r2SCAN predicts that TaW5Mo2 [Pbam] has a reflectivity (450 nm) of 53 %, a reflectivity (550 nm) of 53 %, a reflectivity (633 nm) of 58 % and a reflectivity (650 nm) of 59 %. r2SCAN gives GaGeIr2Mn2Ti2 [No. 115] a reflectivity (450 nm) of 47 %, a reflectivity (550 nm) of 49 %, a reflectivity (633 nm) of 48 % and a reflectivity (650 nm) of 48 %.